C5H10N2O2 in P21/c | r2SCAN+rVV10 | ΔHf: -0.4 eV per atom